Computed values

crystal & symmetry & theory & remark & result \\
\hline
InAuCu$_{2}$Sn$_{8}$ intermetallic & I4/mmm & SevenNet-l3i5 (machine-learned potential) & - & unit cell volume 617.9 Å³; number of atoms in the cell 24 \\
Ge$_{2}$SiC & P$\bar{4}$m2 & GFN1-xTB (tight binding) & - & volume of the conventional unit cell 71.83 Å³; number of formula units Z 1 \\
Ti$_{3}$NbSi$_{3}$Ge & Pm & GGA-PBEsol & - & volume of the unit cell (8 atoms) 118.8 Å³ \\
Sc$_{2}$Se$_{2}$Te & Immm & r²SCAN & - & unit cell volume (10 atoms) 270.4 Å³ \\
strontium mercury cadmium fluoride SrHgCdF$_{6}$ & P$\bar{3}$1c & r²SCAN & - & unit cell volume 306.4 Å³; number of atoms in the cell 18; volume per atom 17.02 Å³ \\
SrPdSb & P63/mmc & r²SCAN & - & volume of the conventional unit cell 164.2 Å³; number of formula units Z 2 \\
barium strontium titanium oxide BaSr$_{2}$Ti$_{3}$O$_{9}$ & P$\bar{3}$m1 & GGA-PBE & - & cell volume V 187.0 Å³; number of atoms in the cell 15 \\
zirconium platinum germanide Zr$_{2}$PtGe$_{2}$ & P4/mbm & GGA-PBEsol & - & unit cell volume (Z = 2) 174.2 Å³ \\
Cu2HgSiSe4 & I-42m & r²SCAN & - & conventional cell volume 360.3 Å³; number of atoms in the cell 16; volume per atom 22.52 Å³ \\
Mg$_{2}$SeBr$_{2}$ & C2/m & r²SCAN+D3(BJ) & - & volume of the unit cell (10 atoms) 239.6 Å³; volume per atom 23.96 Å³ \\
SnSi2O6 & C2 & r²SCAN & - & volume of the unit cell (18 atoms) 252.8 Å³; volume per atom 14.05 Å³ \\
GaBeBS$_{4}$ & I$\bar{4}$ & HSEsol & - & cell volume V 223.3 Å³; number of formula units Z 2 \\
RuAl & P213 & PET-OMAD-S (machine-learned potential) & - & conventional cell volume (8 atoms) 109.3 Å³ \\
Tl$_{4}$Ag$_{4}$S$_{6}$TeSe & P1 & GGA-PBEsol & - & unit-cell volume 421.0 Å³; number of atoms in the cell 16; volume per atom 26.31 Å³ \\
tellurium dioxide (TeO$_{2}$) & C2 & PET-OMAD-S (machine-learned potential) & - & cell volume V 178.9 Å³; number of atoms in the cell 12 \\
Ga$_{3}$InSb$_{2}$As$_{2}$ & Pmm2 & r²SCAN & - & cell volume V 217.2 Å³; number of formula units Z 1 \\
CsKTl2O2 & P-1 & vdW-DF2 & - & volume of the unit cell (12 atoms) 354.0 Å³ \\
Y2CI2 & P-3m1 & SevenNet-l3i5+D3(BJ) (machine-learned potential) & - & volume of the conventional unit cell (Z = 1) 131.5 Å³ \\
La$_{3}$Au$_{3}$Zn$_{8}$ intermetallic & C2/m & r²SCAN & - & unit cell volume 551.3 Å³; number of atoms in the cell 28 \\
tetragonal scheelite BiVO4 & I41/a & r²SCAN & - & unit-cell volume 305.8 Å³; number of formula units Z 4; volume per atom 12.74 Å³ \\
cesium silver iodide CsAg$_{2}$I$_{3}$ & Pnma & r²SCAN+rVV10 & - & unit cell volume (24 atoms) 924.2 Å³ \\
thallium bismuth sulfide Tl$_{3}$BiS$_{4}$ & I4/mmm & r²SCAN & - & volume of the unit cell (Z = 2) 408.3 Å³ \\
dititanium carbide (Ti$_{2}$C) & Fd$\bar{3}$m & PET-OMAD-S (machine-learned potential) & - & unit cell volume (Z = 16) 625.0 Å³ \\
Pd$_{2}$LaSbAs & P4/nmm & r²SCAN & - & conventional cell volume (Z = 2) 213.5 Å³ \\
Ti$_{2}$CrPt intermetallic & Ama2 & r²SCAN & not the ground state; doubtful & cell volume V (Z = 4) 242.4 Å³ \\
PaLiCS & R$\bar{3}$m & r²SCAN & - & conventional cell volume (hexagonal axes, 24 atoms) 404.2 Å³; volume per atom 16.84 Å³ \\
NH$_{4}$MnBr$_{3}$ & P6$_{3}$ & r²SCAN+U+rVV10 & - & conventional cell volume (Z = 2) 310.5 Å³; volume per atom 17.25 Å³ \\
lithium gallium arsenide Li$_{3}$GaAs$_{2}$ & I$\bar{4}$2d & r²SCAN & - & volume of the unit cell 428.6 Å³; number of atoms in the cell 24 \\
carbon dioxide-I & - & LDA & - & conventional cell volume (Z = 4) 148.5 Å³; volume per atom 12.38 Å³ \\
Hf$_{3}$Rh$_{6}$Zn$_{2}$Ga intermetallic & Immm & HSE & - & unit cell volume (Z = 2) 363.9 Å³; volume per atom 15.16 Å³ \\
La2CuS4 & P21/m & r²SCAN & - & cell volume 308.6 Å³; number of atoms in the cell 14; volume per atom 22.04 Å³ \\
AlB$_{3}$As$_{4}$ & R3m & GGA-PBEsol & - & conventional cell volume (hexagonal axes) 377.1 Å³; number of atoms in the cell 24 \\